First-principles data

Calculations on hexagonal Ti2BS (space group P6_3/mmc, hexagonal) with PBEsol yield a volumetric mass density of 4.47 g/cc, a formation energy with respect to competing phases of 123 meV per atom and a DOS at EF of 0.59 per eV per atom.
With r2SCAN+rVV10 with HSE06 band edges, we obtain for a vacant In site (Va_In) in orthorhombic InGaAlSb3 (space group Imm2, orthorhombic) (in the growth regime where the defect forms most readily) (remark: further charges may be stable) a formation energy (charge +1, Fermi level at VBM) of 2.05 eV, a formation energy (charge 0, Fermi level at VBM) of 2.33 eV, a formation energy (charge -1, Fermi level at VBM) of 2.40 eV, a formation energy (charge -2, Fermi level at VBM) of 2.73 eV and a formation energy (charge -3, Fermi level at VBM) of 3.31 eV.
Calculations on rhombohedral ordered K0.2Na0.8I (space group R-3m, rhombohedral) with r2SCAN yield a ΔEf of -1.64 eV atom⁻¹.
Calculations on tetragonal Ti3Ru2Zn (space group P4/mmm, tetragonal) with r2SCAN yield an average QTAIM charge of Ti of 1.36 e, an average QTAIM charge of Ru of -1.55 e and an average QTAIM charge of Zn of -0.98 e.
With r2SCAN+rVV10 shifted to the HSE06 gap, we obtain for orthorhombic Ca3AlSb3 (space group Cmce, orthorhombic) a calculated absorption onset energy minus bandgap of 0.60 eV, a direct-transition absorption onset at α = 10 × 10⁴ cm⁻¹ of 1.99 eV, an α_dir(589 nm) of 13 per μm and an ideal solar conversion efficiency of a 0.5 micron thick PV cell without phonon-assisted absorption of 18.9 %.
With r2SCAN, we obtain for Sc3Mn (space group Cmcm) a net magnetic moment μ of 0.00 μB/atom.
With r2SCAN, we obtain for Sc6GaSb2 (space group P-62m) a density of states at the Fermi energy of 0.64 per eV per atom.
With r2SCAN+rVV10, we obtain for LiLuSeS (space group P1) a volume of 20.4 Å³ per atom.